Formula; Space group; System; Functional; Remark; Result
UAg2Rb3Cl9; C2/m; -; r²SCAN+U; -; atomic volume 30.5 Å³/atom
In5CuS8; C2; T/K = 600; DFT-r2SCAN; -; "median mean free path of heat-carrying phonons 45 nm; median group velocity of heat-carrying phonons 2.1 km/s; median relaxation time of heat-carrying phonons 19 ps"
Ba3P6O6N8; P-3; -; DFT-r2SCAN; -; "rms displacement of N along c at 298 K 0.083 Å; √⟨u_⊥c²⟩ of N at 298 K 0.073 Å"
BYF; C2/m; hole carriers; r²SCAN + spin-orbit coupling; The holes are so heavy that they may hop rather than move in bands, which the calculation assumes; "Seebeck coefficient at 300 K and a carrier concentration of 1e+18 cm⁻³ 753 μV/K; Seebeck coefficient at 300 K and a carrier concentration of 1e+19 cm⁻³ 554 μV/K; Seebeck coefficient at 300 K and a carrier concentration of 1e+20 cm⁻³ 358 μV/K; Seebeck coefficient at 300 K and a carrier concentration of 1e+21 cm⁻³ 171 μV/K"
W2YSi2C; P4/mmm; -; DFT-r2SCAN; -; "Im ε_inter at ħω = 0.5 eV 39; Im ε_inter at ħω = 0.75 eV 33; Im ε_inter at ħω = 1 eV 27; Im ε_inter at ħω = 1.25 eV 21; Im ε_inter at ħω = 1.5 eV 21; Im ε_inter at ħω = 2 eV 24"
La2SnBr2; R-3m; -2% biaxial strain in the (0001) plane; rVV10; -; atomic volume 35.4 Å³/atom
Bi2Te3; Fmm2; holes; r²SCAN + spin-orbit coupling; The undoped crystal's own electrons and holes change the coefficient by 10 μV/K or more up to 10¹⁹ per cm³ at 300 K, up to 10²⁰ at 600 K and up to 10²⁰ at 900 K, and the second set's often at heavier doping and lower temperature too. Those values, of which some even have their sign reversed, hang on the gap, and on giving electrons and holes the same relaxation time. r2SCAN usually makes a gap too narrow. HSE06 gives these bands a gap of 0.17 eV; "Seebeck coefficient at 300 K and a carrier concentration of 1e+18 cm⁻³ 40 μV/K; Seebeck coefficient at 300 K and a carrier concentration of 1e+19 cm⁻³ 330 μV/K; Seebeck coefficient at 300 K and a carrier concentration of 1e+20 cm⁻³ 178 μV/K; Seebeck coefficient at 300 K and a carrier concentration of 1e+21 cm⁻³ 47 μV/K"
Ga4InAsSb4; Imm2; (100) surface plane, 4.3 Å thin film; DFT-r2SCAN; -; surface ionization energy 5.12 eV
GaNa3K2Br6; C2/m; -; r²SCAN+rVV10 shifted to the HSE06 gap; -; "refractive index at 589 nm at 49° to the c axis 1.83; index of refraction for b-polarized light (589 nm) 1.83; RI at 589 nm (vibration direction 35° from a) 1.85"
Ga4CuPt3Y2; C222; -; HSE12s; -; DOS within ~0.4 eV of E_F 0.434 states/eV per atom
ZnTiTeO6; P-31c; -; DFT-r2SCAN; -; atomic volume 11.1 Å³/atom
CoPbHBP2O9; P-1; -; DFT-HSE06; -; "calculated lowest direct bandgap 4.96 eV; bandgap calculated with spin–orbit coupling (SOC) 4.91 eV"
C7H7ClO2S; P2_1/c; -; r²SCAN+rVV10; -; "mean atoms-in-molecules (AIM) charge on C 0.23 e; mean atoms-in-molecules (AIM) charge on H 0.10 e; mean atoms-in-molecules (AIM) charge on O -1.15 e; mean atoms-in-molecules (AIM) charge on S 0.28 e; mean atoms-in-molecules (AIM) charge on Cl -0.31 e"
spinel magnesium indium sulfide; -; (110) surface plane, a half-occupied layer of S termination above a half-occupied layer of In, a half-occupied layer of S and MgInS2; DFT-r2SCAN; -; surface energy 0.71 J/m²
C22H24Er2O16; P-1; -; r²SCAN+rVV10; 4f levels left out; "energy above the convex hull 113 meV per atom; calculated density 2.41 g/cc"
LaAuAl; P-6m2; -; RPA@r²SCAN; -; ΔH_f -0.69 eV atom⁻¹